{"formula": "Rb₂Ce₂MgS₆", "sg": "C2/m, monoclinic", "xc": "r2SCAN+rVV10 shifted to the HSE06 gap", "refractive index at 589 nm normal to the ab plane": 2.20, "refractive index along the b axis at 589 nm": 2.58, "refractive index na at 589 nm": 2.59}
{"formula": "FrCdAuS₂", "sg": "Cmme, orthorhombic", "xc": "r2SCAN+rVV10 shifted to the HSE06 gap", "refractive index na at 589 nm": 2.41, "refractive index along the b axis at 589 nm": 2.35, "refractive index along the c axis at 589 nm": 2.44}
{"formula": "MgVO₃", "sg": "Cmcm, orthorhombic", "xc": "r2SCAN+U shifted to the HSE06 gap", "refractive index na at 589 nm": 1.71, "refractive index along the b axis at 589 nm": 1.91, "refractive index along the c axis at 589 nm": 1.79}
{"formula": "Si₂(CN₂)N₂", "sg": "Aea2, orthorhombic", "xc": "r2SCAN shifted to the HSE06 gap", "refractive index na at 589 nm": 1.68, "refractive index along the b axis at 589 nm": 2.17, "refractive index along the c axis at 589 nm": 1.69}
{"formula": "C6H8Ag2N4O6S", "sg": "P-1", "xc": "r2SCAN+rVV10 shifted to the HSE06 gap", "589 nm refractive index along an indicatrix axis inclined at 47° to a": 1.66, "refractive index at 589 nm for light polarized at 22° to b": 1.89, "refractive index along the c axis at 589 nm": 2.11}
{"formula": "Ag₂Sn₃Te₄", "sg": "C2/m, monoclinic", "xc": "r2SCAN+rVV10 shifted to the HSE06 gap", "refractive index along the b axis at 589 nm": 4.68, "589 nm refractive index along an indicatrix axis inclined at 8° to a": 4.74, "RI at 589 nm (close to the ab-plane normal)": 4.99}
{"formula": "CaAg(SO₄)₂", "sg": "P-1, triclinic", "xc": "r2SCAN shifted to the HSE06 gap", "refractive index at 589 nm for light polarized at 32° to b": 1.67, "589 nm refractive index for polarization 35° off the c-axis": 2.20, "refractive index na at 589 nm": 3.39}
{"formula": "Rb₂LiNpS₄", "sg": "P2/m, monoclinic", "xc": "r2SCAN+rVV10 shifted to the HSE06 gap", "589 nm refractive index for polarization 47° off the c-axis": 2.34, "589 nm refractive index along an indicatrix axis inclined at 31° to a": 3.08, "refractive index along the b axis at 589 nm": 4.89}
{"formula": "C₃₄H₃₂N₂O₄", "sg": "P-1, triclinic", "xc": "r2SCAN+rVV10 shifted to the HSE06 gap", "589 nm refractive index along an indicatrix axis inclined at 19° to a": 1.62, "refractive index at 589 nm for light polarized at 52° to b": 2.14, "589 nm refractive index for polarization 40° off the c-axis": 2.38}
{"formula": "Rb₃Np₂PuSe₆", "sg": "C2/m, monoclinic", "xc": "r2SCAN+rVV10 shifted to the HSE06 gap", "refractive index along the b axis at 589 nm": 2.29, "RI at 589 nm (close to the ab-plane normal)": 2.27, "589 nm refractive index along an indicatrix axis inclined at 5° to a": 2.78}
{"formula": "Ra₃V₂S₈", "sg": "R-3m, rhombohedral", "xc": "r2SCAN+rVV10 shifted to the HSE06 gap", "ordinary refractive index at 589 nm": 2.91, "refractive index along the c axis at 589 nm": 2.85}
{"formula": "LiZn₄As₃", "sg": "R-3m, rhombohedral", "xc": "r2SCAN shifted to the HSE06 gap", "ordinary refractive index at 589 nm": 4.60, "refractive index along the c axis at 589 nm": 4.37}
{"formula": "Ag5GaCl8", "sg": "I-4", "xc": "r2SCAN+rVV10 shifted to the HSE06 gap", "ordinary refractive index at 589 nm": 1.87, "refractive index along the c axis at 589 nm": 1.88}
{"formula": "Bi₃MoO₇", "sg": "C2, monoclinic", "xc": "r2SCAN+U shifted to the HSE06 gap", "n (λ = 589 nm, E nearly ⊥ bc)": 2.79, "refractive index along the b axis at 589 nm": 2.84, "589 nm refractive index for polarization 4° off the c-axis": 3.18}
{"formula": "AgTeO4", "sg": "C2/c", "xc": "r2SCAN shifted to the HSE06 gap", "refractive index along a* (λ = 589 nm)": 4.90, "refractive index along the b axis at 589 nm": 2.35, "refractive index along the c axis at 589 nm": 4.94}
{"formula": "SrMo2O2(P2O7)2", "sg": "P21/c", "xc": "r2SCAN+U shifted to the HSE06 gap", "589 nm refractive index for polarization 20° off the c-axis": 1.80, "refractive index along the b axis at 589 nm": 1.85, "589 nm refractive index along an indicatrix axis inclined at 20° to a": 1.95}